Simulation summary

C5H12CuIN2S (space group P-1, No. 2); r²SCAN+rVV10; energy above hull: 159 meV/atom; cohesive energy: 4.00 eV/atom; density: 2.24 g/cm³; formation energy with spin-orbit coupling: -0.144 eV/atom
2H-tungsten disulphide, vacancy-Mo pair (V_W–Mo_W); HSE06 (remark: Mo_W–v_W(-3) may not be converged); net spin moment (charge -3): 1 μB
trirutile-type magnesium bismuthate, H at an interstitial site, in equilibrium with the phases into which the crystal would decompose; r²SCAN with HSE06 band edges (remark: Its formation energy is below zero at every Fermi level, so either the crystal takes up this defect in bulk, or a competing phase that would limit it isn't listed); formation energy with Fermi level at valence band top (charge +1): -1.33 eV; formation energy with Fermi level at valence band top (charge 0): -0.31 eV
Ba2 Mn1 Nb1 O6 (space group I4/mmm, No. 139); HSE06; calculated band gap: 2.47 eV
BZO (space group R-3c, No. 167); rigid-ion Morse (force field) (remark: doubtful); lowest optical phonon at the zone centre (negative if imaginary): 134.6 cm⁻¹
Au9 Li1 Pd2 (space group P-3m1, No. 164); r²SCAN+rVV10; energy of formation: -0.18 eV per atom
Gd1 O8 V2 Y1 (space group I-4m2, No. 119), at 600 K; r2SCAN; frequency below which heat is carried in 100 nm grains (50%): 75 cm-1; frequency below which heat is carried in 100 nm grains (90%): 315 cm-1
O5 Pd1 Se2 (space group C2/c, No. 15), self-localized electron; r²SCAN+rVV10; trapping energy: 0.21 eV; level below conduction band: 0.82 eV; distortion energy: 0.61 eV; hopping barrier: 0.10 eV